Calculated properties

## LaCoAl4 (space group Pmma)
HSE06 + SOC results
undoped thermopower at room temperature with ∇T along c: -2 μV/K
undoped thermopower at 600 K with ∇T along c: -4 μV/K
undoped thermopower at 900 K with ∇T along c: -1 μV/K